Computed values

Within r²SCAN+rVV10, orthorhombic InOCl (indium oxychloride) in Pmmn is found to have a layer thickness between outermost nuclei of 5.60 Å, a layer spacing in the crystal of 8.06 Å and a shortest contact between layers of 3.66 Å.